DFT results

At the r2SCAN meta-GGA level, intermetallic Fe<sub>2</sub>PtPd<sub>2</sub>Ni<sub>3</sub> [Pmm2, orthorhombic] (remark: another spin order may be lower) shows a total magnetic moment of 9.8 μB/formula unit.

At the LDA (VWN) level, the thulium manganese germanide TmMn<sub>2</sub>Ge<sub>2</sub> [I4/mmm, tetragonal] (remark: doubtful; other calculations of this phase find no net moment) shows a magnetic moment per formula unit of 2.40 μB.

At the HSE06+D3 level, Cu<sub>2</sub>BeGeTe<sub>4</sub> [I-4, tetragonal] shows a net moment per formula unit of 0.00 μB.

At the r2SCAN meta-GGA level, NbInCu₂Se₄ [Ama2, #40] shows a net moment of 0.00 μB/formula unit.

According to r2SCAN meta-GGA, intermetallic CoNi<sub>2</sub>Fe<sub>3</sub> [C2/m, monoclinic] (remark: doubtful: it relaxed to a cell whose proportions differ from the given one's by over 8%; another spin order may be lower) has a net magnetic moment of 12.09 μB/formula unit.

At the r2SCAN+rVV10 level, Bi<sub>6</sub>RhThO<sub>8</sub>(NO<sub>3</sub>)<sub>8</sub> [Cm, monoclinic] (remark: the magnetic order is undecided) shows a magnetic moment of 3.00 μB/formula unit.

According to r2SCAN meta-GGA, low-temperature covellite (copper(II) sulfide) has a magnetic moment of 0.00 μB per formula unit.

At the PBE+U level, the manganese cobalt iron oxide MnCoFe<sub>4</sub>O<sub>8</sub> [F-43m, cubic] shows a net magnetic moment per formula unit of 12.00 μB.